We ran PBEsol on C14 HfFe2 [P63/mmc] and found that its volume of the conventional unit cell is 162.2 Å³, its number of formula units Z is 4 and its volume per atom is 13.51 Å³.
We ran r2SCAN on FeNi<sub>12</sub>Si<sub>3</sub> (iron nickel silicide) [P4/mmm, #123] and found that its unit cell volume (16 atoms) is 168.3 Å³.
We ran HSE06 on Mg<sub>4</sub>K<sub>10</sub>Ge<sub>4</sub>S<sub>17</sub> [P-4b2, #117] and found that its cell volume is 1972 Å³ and its number of formula units Z is 2.
We ran r2SCAN on the Nb-Cu-Ni compound NbCuNi<sub>6</sub> [Cmmm, #65] and found that its cell volume V (16 atoms) is 182.2 Å³.
We ran PBE+D3(BJ) on 2H-TaS<sub>2</sub> and found that its volume of the conventional unit cell (Z = 2) is 110.8 Å³.
We ran r2SCAN+rVV10 on Ba<sub>2</sub>ZnCl<sub>6</sub> (barium zinc chloride) [P2<sub>1</sub>, #4] and found that its cell volume (18 atoms) is 529.4 Å³.
When AlScO<sub>3</sub> perovskite is calculated with revTPSS, the unit cell volume is 187.2 Å³, the number of formula units Z is 4 and the volume per atom is 9.360 Å³.
We ran r2SCAN+U on Tl<sub>3</sub>SrNi<sub>2</sub>F<sub>9</sub> (thallium strontium nickel fluoride) [P-3m1, #164] and found that its unit-cell volume (15 atoms) is 236.5 Å³.
When the Nb-Ga compound NbGa [Cmcm, #63] is calculated with LDA, the unit cell volume (8 atoms) is 127.3 Å³.
When Cd<sub>4</sub>S<sub>3</sub>Se [Pm, #6] is calculated with Stillinger-Weber (force field), the unit cell volume is 204.2 Å³ and the number of formula units Z is 1.
We ran SCAN+rVV10 on K<sub>2</sub>Ba<sub>2</sub>SbBi [P4mm, #99] and found that its conventional cell volume is 293.6 Å³ and its number of atoms in the cell is 6.
We ran PET-OMat-S (machine-learned potential) on ZnRhP<sub>2</sub> (zinc rhodium phosphide) [R3m, #160] and found that its conventional cell volume (hexagonal axes, Z = 3) is 229.1 Å³.